Calculated properties

When Sc2RuIr3Si4 [P-4m2] is calculated with r²SCAN, the E_hull is 58 meV per atom, the E_coh is 6.42 eV/atom, the total DOS at the Fermi energy is 0.49 per eV per atom, the Sommerfeld parameter γ from the bare DOS at E_F is 11.7 mJ/(mol K²), the mass per unit volume is 9.24 g/cm^3 and the formation energy with SOC is -0.970 eV/atom.

We ran r²SCAN on Sc4CuAgAu2 [R-3m] and found that its E_hull is 11 meV per atom, its E_coh is 4.29 eV/atom, its total DOS at the Fermi energy is 0.60 per eV per atom, its Sommerfeld parameter γ from the bare DOS at E_F is 11.28 mJ/(mol K²), its mass per unit volume is 8.18 g/cm^3 and its formation energy with SOC is -0.598 eV/atom.